| Compound | Symmetry | Theory | Result |
|---|---|---|---|
| BaSr(O₂)₂ | C2/m, no. 12 | r2SCAN | electron Frohlich coupling 4.64; electron polaron binding 201 meV; hole Frohlich coupling 9.94; mean longitudinal polar phonon 40 meV |
| K₂PtC₂ | P3̄m1, no. 164 | r2SCAN | electron Frohlich coupling 1.36; electron polaron binding 24 meV; electron polaron mass 0.35 m_e; mean longitudinal polar phonon 17 meV |
| K2Ba3Cu2Sb2S10 | C2/m | r²SCAN+rVV10 and r²SCAN | electron Frohlich coupling 2.44; electron polaron binding 54 meV; electron polaron mass 1.4 m_e; hole Frohlich coupling 4.35; hole polaron binding 97 meV; mean longitudinal polar phonon 21 meV |
| LaTeF | P6₃/mmc, no. 194 | r2SCAN | electron Frohlich coupling 1.18; electron polaron binding 33 meV; electron polaron mass 0.43 m_e; hole Frohlich coupling 1.71; hole polaron binding 48 meV; hole polaron mass 1.3 m_e |
| SrLaSbTe | R3m, no. 160 | r²SCAN+rVV10 and r²SCAN | electron Frohlich coupling 0.835; electron polaron binding 17 meV; electron polaron mass 0.37 m_e; hole Frohlich coupling 0.979; hole polaron binding 20 meV; hole polaron mass 0.62 m_e |
| YSc₃(BO₃)₄ | P1̄, no. 2 | r2SCAN | electron Frohlich coupling 4.03; electron polaron binding 315 meV; electron polaron mass 4.6 m_e; mean longitudinal polar phonon 74 meV |
| Ba₂Zn(BO₃)₂ | C2/m, no. 12 | r2SCAN | electron Frohlich coupling 2.67; electron polaron binding 140 meV; electron polaron mass 0.87 m_e; hole Frohlich coupling 4.99; hole polaron binding 264 meV; mean longitudinal polar phonon 51 meV |
| rocksalt cadmium sulphide | Fm3̄m, no. 225 | r2SCAN | electron Frohlich coupling 0.930; electron polaron binding 31 meV; electron polaron mass 0.27 m_e; mean longitudinal polar phonon 33 meV |
| Ba₂Sr(BO₃)₂ | C2/m, no. 12 | r2SCAN | electron Frohlich coupling 3.47; electron polaron binding 169 meV; electron polaron mass 1.5 m_e; hole Frohlich coupling 7.44; mean longitudinal polar phonon 46 meV |
| xenotime yttrium orthophosphate | I4₁/amd, no. 141 | r2SCAN | electron Frohlich coupling 3.75; electron polaron binding 283 meV; electron polaron mass 3.9 m_e; hole Frohlich coupling 5.40; hole polaron binding 424 meV; mean longitudinal polar phonon 71 meV |
| cotunnite-type barium fluoride | - | r2SCAN | electron Frohlich coupling 5.15; electron polaron binding 222 meV; electron polaron mass 3.3 m_e; hole Frohlich coupling 12.6; mean longitudinal polar phonon 40 meV |
| Ag₂MgF₄ | Cmmm, no. 65 | r2SCAN | electron Frohlich coupling 3.40; electron polaron binding 133 meV; electron polaron mass 1.1 m_e; hole Frohlich coupling 7.04; mean longitudinal polar phonon 37 meV |
| orthorhombic potassium cadmium fluoride | - | r2SCAN | electron Frohlich coupling 4.57; electron polaron binding 175 meV; electron polaron mass 1.6 m_e; mean longitudinal polar phonon 36 meV |
| Ba₃Si₂B₆O₁₆ | P1̄, no. 2 | r2SCAN | electron Frohlich coupling 2.96; electron polaron binding 179 meV; electron polaron mass 1.1 m_e; mean longitudinal polar phonon 58 meV |
| Rb2PtS2 | Immm | r²SCAN+rVV10 and r²SCAN | electron Frohlich coupling 2.28; electron polaron binding 43 meV; electron polaron mass 1.3 m_e; hole Frohlich coupling 2.77; hole polaron binding 54 meV; hole polaron mass 2.5 m_e |
| marcasite-type osmium ditelluride | - | r2SCAN | electron Frohlich coupling 0.260; electron polaron binding 6.8 meV; electron polaron mass 0.41 m_e; hole Frohlich coupling 0.294; hole polaron binding 7.7 meV; hole polaron mass 0.51 m_e |
| KScS₂ | R3̄m, no. 166 | r2SCAN | electron Frohlich coupling 1.92; electron polaron binding 83 meV; electron polaron mass 1.1 m_e; hole Frohlich coupling 1.83; hole polaron binding 78 meV; hole polaron mass 1.1 m_e |
| Ag₂InAsS₄ | P1, no. 1 | r2SCAN | electron Frohlich coupling 0.960; electron polaron binding 23 meV; electron polaron mass 0.71 m_e; hole Frohlich coupling 1.27; hole polaron binding 31 meV; hole polaron mass 1.1 m_e |
| schafarzikite-type zinc antimonite | - | r2SCAN | electron Frohlich coupling 3.67; electron polaron binding 189 meV; mean longitudinal polar phonon 50 meV |
| zincblende beryllia | - | r2SCAN | electron Frohlich coupling 1.34; electron polaron binding 187 meV; electron polaron mass 0.61 m_e; hole Frohlich coupling 2.49; hole polaron binding 353 meV; hole polaron mass 2.9 m_e |
| BaAgTeF | P4/nmm, no. 129 | r²SCAN+rVV10 and r²SCAN | electron Frohlich coupling 1.28; electron polaron binding 32 meV; electron polaron mass 0.38 m_e; hole Frohlich coupling 2.41; hole polaron binding 62 meV |
| zinc sulphide | P3m1, no. 156 | r2SCAN | electron Frohlich coupling 0.534; electron polaron binding 23 meV; electron polaron mass 0.22 m_e; mean longitudinal polar phonon 42 meV |
| Hf₇ZrO₁₆ | I4̄m2, no. 119 | r2SCAN | electron Frohlich coupling 3.46; electron polaron binding 215 meV; electron polaron mass 2.6 m_e; mean longitudinal polar phonon 59 meV |
| HfSi2O6 | C2/c | r2SCAN | electron Frohlich coupling 6.65; mean longitudinal polar phonon 83 meV |